First-principles data

At the r²SCAN+U level, monoclinic F5 Fe6 O7 (C2, #5) shows a Pugh's ductility index (B/G) of 2.06, a longitudinal speed of sound of 6.86 km s⁻¹, a v_t of 3.72 km s⁻¹, a Debye sound velocity v_D of 4.15 km s⁻¹, a θ_D of 557 K and a theoretical minimum κ_L of 1.6 W/mK.